[r2SCAN+rVV10 with HSE06 band edges] cubic ErNiSb(110)/cubic Si(110) (remark: 4f levels left out): valence-band offset (ErNiSb minus Si) = 0.316 eV, conduction-band offset (ErNiSb minus Si) = -0.402 eV
[DFT (LDA)] monoclinic MnCoNi2 in C2/m (remark: doubtful): E_f = 0.04 eV per atom
[DFT (r2SCAN)] orthorhombic Sc2NpPuO8 in Cmmm: magnetic moment per atom = 0.42 μB/atom
[DFT (r2SCAN)] Sr2PtAg in P21/m: EFG V_zz (Ag) = 7.92 ×10²¹ V/m², η_Q(Ag) = 0.72
[DFT (r2SCAN)] HfMn6Ga2Sn4 in P6/mmm: volume = 17.8 Å³ per atom
[DFT (r2SCAN)] cubic Ba2AlTaO6 in Fm-3m, at 300 kelvin: median MFP of heat-carrying phonons = 49 nm, κ-weighted median phonon speed = 3.3 km/s, median phonon scattering time for heat-carrying modes = 13 ps
[DFT (r2SCAN)] ZrZn2Sn in P4/mmm: zirconium 4d density of states at the Fermi energy per eV per zirconium atom = 0.61, zinc 3d density of states at the Fermi energy per eV per zinc atom = 0.008, tin 5s density of states at the Fermi energy per eV per tin atom = 0.020, tin 5p density of states at the Fermi energy per eV per tin atom = 0.17
[DFT (r2SCAN)] orthorhombic MnScInS3 in Pnma: hole effective mass along [100] = 1.4 m0, m_h* along b = 2.4 m0, hole mass parallel to the c-axis = 2.7 m0
[DFT (r2SCAN)] orthorhombic CrNiPt3 in Cmcm: unscreened plasma frequency = 3.54 eV, root-mean-square Fermi velocity = 2.79 ×10⁵ m/s, product of resistivity and mean free path = 12.9 ×10⁻¹⁶ Ω m², lowest plasma frequency ω_p = 2.36 eV, max. plasma freq. = 4.04 eV, product of resistivity and electron mean free path along the most favourable axis = 10.2 ×10⁻¹⁶ Ω m²
[r2SCAN + spin-orbit coupling] orthorhombic La3SbS6 in Cmc2_1, conduction electrons: absolute Seebeck coefficient S(T = 300 K) at doping level N = 1e+18 cm⁻³ = -583 μV/K, absolute Seebeck coefficient S(T = 300 K) at doping level N = 1e+19 cm⁻³ = -386 μV/K, absolute Seebeck coefficient S(T = 300 K) at doping level N = 1e+20 cm⁻³ = -195 μV/K
[DFT (PBEsol)] tetragonal ZrSe in P4/nmm: softest optical mode frequency at q = 0 (negative if unstable) = 67.57 cm-1
[r2SCAN+rVV10 with HSE06 band edges] orthorhombic SiSe2 in Ibam, N on Se's site (remark: further charges may be stable): (-1/0) acceptor level above the valence band = 1.04 eV, (-1/0) acceptor level below the conduction band = 1.58 eV
[r2SCAN+U] cubic Ba2FeTiO6 in Fm-3m: magnetisation μ_0M = 0.37 T
[DFT (PBEsol)] rhombohedral ZnIn4P4Se in R3m, +2.4% biaxial strain in (0001), no Poisson relaxation: harmonic mean of the directional hole effective masses = 0.101 m0, energy relative to the unstrained structure = 13.20 meV/atom, average of the two in-plane principal stresses (tension taken as positive) = 3.410 GPa
[DFT (r2SCAN)] CoAl2S4 in Fd-3m: elastic stiffness C11 = 133 GPa, elastic stiffness C12 = 73.3 GPa, elastic stiffness C44 = 67.8 GPa
[DFT (r2SCAN)] orthorhombic Ca3NbO6 in Cmc2_1: bulk modulus = 77 GPa
[DFT (r2SCAN)] orthorhombic Sr2Pt5Ga4 in Fmmm: EFG V_zz (Sr) = -3.51 ×10²¹ V/m², η_Q(Sr) = 0.55, size of the Sr NMR quadrupolar coupling C_Q = 25.9 MHz, Sr NQR frequency ν_NQR (highest line) = 4.20 MHz, EFG V_zz (Ga) = -9.12 ×10²¹ V/m², η_Q(Ga) = 0.55
[DFT (r2SCAN)] tetragonal Ti2VGaC in P4/mmm: volume = 13.8 Å³ per atom
[r2SCAN+rVV10 with HSE06 band edges] hexagonal CdTe, vacancy on the Te sublattice, under the most favorable growth conditions for the defect: E_form at the VBM (q = +2) = 0.29 eV, E_form at the VBM (q = 0) = 1.80 eV
[HISS+SOC] tetragonal SrAuSi3 in I4mm: calculated VBM–CBM gap = 0.00 eV [measured: band gap 0 eV (BaNiSn3 type, a metal, no gap)]
[DFT (r2SCAN)] YRhIr2B2 in Cmmm: modulus of rigidity = 126 GPa, E = 323 GPa, ν = 0.28, D_calc = 12.5 g/cc, bulk modulus = 248 GPa, universal anisotropy factor A_U = 0.42
[r2SCAN+rVV10] monoclinic CuH10C10P2O2I in C2: modulus of rigidity = 4.6 GPa, E = 12.3 GPa, ν = 0.33, D_calc = 2.19 g/cc, bulk modulus = 11.5 GPa, universal anisotropy factor A_U = 1.8
[r2SCAN + spin-orbit coupling] monoclinic Se2S in P2_1: intrinsic conductivity per unit relaxation time (σ/τ) at T = 900 K = 0.00077 ×10¹⁸ per Ω m s
[DFT (r2SCAN)] monoclinic CdZn3W4O16 in P2, +1% (100) biaxial strain: cell parameter a = 6.759 Å, b lattice parameter = 5.841 Å, c-axis length = 6.995 Å, D_calc = 7.823 g/cc, average nearest-neighbour interatomic distance = 1.877 Å, minimum distance from O to its nearest neighbors = 1.783 Å